Calculated properties

Within DFT (r2SCAN), Zn<sub>5</sub>Cu<sub>9</sub> (No. 166) is found to have a cell volume (hexagonal axes, 42 atoms) of 512.0 Å³.
Au3InBi (Cc) was studied in r²SCAN+rVV10, where its volume of the conventional unit cell equals 446.0 Å³ and its number of formula units Z equals 4.
Within DFT (r2SCAN), Y<sub>6</sub>Ge<sub>2</sub>PSe<sub>3</sub> (No. 12) is found to have a conventional cell volume of 589.0 Å³ and a number of atoms in the cell of 24.
Within N12, Na<sub>4</sub>OCl<sub>2</sub> (No. 139) is found to have a unit cell volume of 275.8 Å³, a number of atoms in the cell of 14 and a volume per atom of 19.70 Å³.
Pb<sub>5</sub>S<sub>2</sub>I<sub>6</sub> (No. 12) was studied in r²SCAN+rVV10, where its cell volume (Z = 2) equals 929.2 Å³ and its volume per atom equals 35.74 Å³.
BiCs<sub>4</sub>PO<sub>5</sub> (No. 8) was studied in DFT (r2SCAN), where its unit cell volume equals 572.4 Å³ and its number of formula units Z equals 2.
Within MACE-MPA-0 (machine-learned potential), MgZn2S2Te (Imm2) is found to have a unit cell volume of 291.6 Å³ and a number of formula units Z of 2.
BiAuAg<sub>14</sub> (No. 38) was studied in DFT (r2SCAN), where its unit cell volume equals 579.5 Å³ and its number of formula units Z equals 2.
Within DFT (PBE), AlInB<sub>2</sub>As<sub>4</sub> (No. 160) is found to have a unit cell volume (hexagonal axes) of 478.2 Å³ and a number of formula units Z of 3.
monoclinic WO<sub>2</sub> (No. 14) was studied in LAK, where its cell volume equals 136.4 Å³ and its number of atoms in the cell equals 12.
Within r²SCAN+rVV10, Zn<sub>5</sub>Sb<sub>2</sub>Br<sub>4</sub> (No. 82) is found to have a unit cell volume of 613.6 Å³ and a number of formula units Z of 2.
Al<sub>8</sub>Ni<sub>2</sub>Pt<sub>3</sub>AgIr<sub>2</sub> (No. 38) was studied in DFT (PBEsol), where its unit-cell volume equals 437.7 Å³, its number of formula units Z equals 2 and its volume per atom equals 13.68 Å³.